| crystal | space group | system | theory | remark | result |
|---|---|---|---|---|---|
| Sr2ScGaS5 | Cmc21 | interstitial H | r2SCAN with HSE06 band edges | - | (+1/-1) charge transition level above the VBM 2.27 eV; (+1/-1) charge transition level below the CBM 0.66 eV |
| scheelite-type YVO4 | I4_1/a | Y antisite on the vanadium site | r2SCAN with HSE06 band edges | further charges may be stable | (-1/-2) charge transition level above the VBM 1.71 eV; (-1/-2) charge transition level below the CBM 2.69 eV |
| glassy tantalum-oxygen (28.6 at.% Ta and 71.4 at.% O) | - | Ta-site Eu, site-averaged | hybrid DFT (HSE06) | this method failed its lab check; a learned potential made the glass | (0/-1) charge transition level above the VBM 2.16 eV; (0/-1) charge transition level below the CBM 2.73 eV; (-1/-2) charge transition level above the VBM 1.33 eV; (-1/-2) charge transition level below the CBM 3.55 eV; (-2/-3) charge transition level above the VBM 4.05 eV; (-2/-3) charge transition level below the CBM 0.84 eV |
| KNb3O8 | Cmcm | vacancy on the Nb sublattice, on the 4c site with fractional coordinates (0, 0.76, 0.25) | r2SCAN with HSE06 band edges | - | (0/-1) charge transition level above the VBM 1.33 eV; (0/-1) charge transition level below the CBM 2.79 eV; (-1/-2) charge transition level above the VBM 2.59 eV; (-1/-2) charge transition level below the CBM 1.53 eV |